compound & space group & method & wavelength (dip in reflectance) [nm] & reflectance (dip in reflectance) [%] \\
\hline
Cu6GaO8 & Fm-3m & r²SCAN & 610 & 16 \\
barium strontium lanthanum selenide (Ba$_{2}$SrLaSe$_{4}$) & P2/m & r2SCAN+rVV10 & 720 & 5 \\
Sc-Rh-In-Ga compound Sc$_{4}$Rh$_{2}$InGa & R-3m & r²SCAN & 580 & 27 \\
Y-Zr-In compound Y$_{2}$ZrIn & P4/mmm & r²SCAN & 660 & 45 \\
Ba-Rh-Pt-In compound BaRhPtIn$_{2}$ & P4/nmm & r²SCAN & 720 & 61 \\
Ga-Sn-Bi compound GaSn$_{2}$Bi & R3m & r2SCAN+rVV10 & 550 & 70 \\
calcium palladium copper antimonide (Ca$_{2}$Pd$_{3}$CuSb$_{4}$) & P-4m2 & r²SCAN & 540 & 25 \\
NdOs4As12 & Im-3 & r²SCAN & 530 & 43 \\
tantalum ruthenium arsenide (TaRuAs) & P-6m2 & r²SCAN & 610 & 52 \\
zinc gallium tin antimonide (ZnGaSnSb$_{3}$) & Imm2 & r2SCAN+rVV10 & 580 & 40 \\
lithium nitride (LiN) & Immm & r²SCAN & 480 & 52 \\
titanium zinc selenide (Ti$_{6}$ZnSe$_{2}$) & P-62m & r²SCAN & 470 & 50 \\
Sr2Ni4GeP3 & P-4m2 & r²SCAN & 410 & 25 \\
CaLa2BiN & P4/mmm & r2SCAN+rVV10 & 600 & 12 \\
Ni2GaAl & Fm-3m & r²SCAN & 560 & 31 \\
Ba-Pt-Ag compound Ba$_{4}$PtAg & P4/mmm & r²SCAN & 470 & 7 \\
calcium niobium platinum germanide (Ca$_{2}$NbPt$_{4}$Ge$_{3}$) & P-4m2 & r²SCAN & 530 & 46 \\
HfNiIr & P63/mmc & r²SCAN & 430 & 44 \\
Y-Au-Al compound YAu$_{2}$Al$_{3}$ & C2/m & r²SCAN & 590 & 51 \\
Ni-Ga-Al compound Ni$_{3}$GaAl$_{2}$ & P4/mmm & r²SCAN & 610 & 32 \\
Sc$_{3}$RhGa$_{2}$AlGe$_{2}$ & Amm2 & r²SCAN & 520 & 48 \\
Ca2InSn & P4/mmm & r²SCAN & 460 & 44 \\
Sc-Ti compound Sc$_{5}$Ti & Cmmm & r²SCAN & 420 & 43 \\
Sc$_{6}$GeS$_{4}$ & Cmcm & r²SCAN & 530 & 34 \\
V-Ni-Ir compound VNi$_{2}$Ir$_{2}$ & C2/m & r²SCAN & 660 & 65 \\
Ca-Ag-Zn-Ga compound Ca$_{4}$Ag$_{2}$ZnGa & R-3m & r²SCAN & 550 & 32 \\
Mg-Ru-Al compound Mg$_{2}$RuAl$_{3}$ & P6$_{3}$/mmc & r²SCAN & 430 & 50 \\
Rh-Ir-Sn compound RhIr$_{2}$Sn$_{4}$ & R-3m & r²SCAN & 440 & 43 \\
Sc-Au-In compound Sc$_{4}$Au$_{2}$In$_{5}$ & P2/m & r²SCAN & 440 & 48 \\
Hf4Ru7Si6 & Im-3m & r²SCAN & 410 & 49 \\
Mg-Hf-Co-Rh compound MgHfCoRh & F-43m & r²SCAN & 410 & 39 \\
barium europium copper antimonide (BaEuCu$_{2}$Sb$_{2}$) & P-3m1 & r2SCAN+rVV10 & 400 & 32 \\